Computed values

HISS predicts that STeTl (space group Cmcm) (pressure: 4.5 GPa) (remark: doubtful: it relaxed to a cell whose proportions differ from the given one's by over 8%) has a lowest optical phonon at the zone centre (negative if imaginary) of -78.73 cm⁻¹. r2SCAN shifted to the HSE06 gap gives NpO6PaRb (space group Imma) a refractive index at 589 nm (along a) of 1.98, a refractive index at 589 nm (along b) of 2.00 and a refractive index at 589 nm (along c) of 1.99. r2SCAN+rVV10 gives BaHgI4 (space group I41/amd) an energy above hull of 83 meV/atom, a cohesive energy of 2.59 eV/atom, a density of 4.75 g/cm³ and a formation energy with spin-orbit coupling of -1.121 eV/atom. r2SCAN+U+rVV10 gives FeI2 (iron(II) iodide) (space group C2/m) an isochoric specific heat at 298 K of 0.236 J/(g K). r2SCAN+rVV10 gives BaNd2S4 (space group Pnma) a mean Bader basin volume (Ba) of 25.9 Å³, a mean Bader basin volume (Nd) of 19.2 Å³ and a mean Bader basin volume (S) of 30.7 Å³. r2SCAN+rVV10 gives InKTe2 (space group I4/mcm) (T/K = 300) a lattice thermal conductivity within one 100 nm grain (a) of 0.70 W/(m K), a lattice thermal conductivity within one 100 nm grain (b) of 0.70 W/(m K) and a lattice thermal conductivity within one 100 nm grain (c) of 2.3 W/(m K). HSE06 gives Se2TeZn3 (space group Cc) a theoretical band gap of 2.13 eV. r2SCAN+rVV10 predicts that S8Sn2Zr3 (space group C2/m) has a volume of 24.4 Å³ per atom. r2SCAN+rVV10 predicts that a film of CsCl-type SmRh(110) on cubic GeTe(110) (remark: this method failed a lab check: work of separation) has a work of separation of 1.97 J/m². r2SCAN+rVV10 gives NaTl3Np2S6 (space group C2/m) an electrons per atom (filled shells, Tl 6s) of 1.9, a band centre from the valence band top (filled shells, Tl 6s) of -4.34 eV, an electrons per atom (filled shells, Tl 6p) of 0.9, an electrons per atom (filled shells, Np 6d) of 2.3, an electrons per atom (filled shells, Np 5f) of 3.9 and a band centre from the valence band top (filled shells, Np 5f) of -1.07 eV. HLE17 predicts that Na9PTe3 (space group Pm-3m) has an electron effective mass of 0.27 electron masses. r²SCAN gives CuMgPdPt (space group Pmmm) a mean Bader basin volume (Mg) of 5.0 Å³, a mean Bader basin volume (Pd) of 18.4 Å³, a mean Bader basin volume (Pt) of 21.6 Å³ and a mean Bader basin volume (Cu) of 12.1 Å³.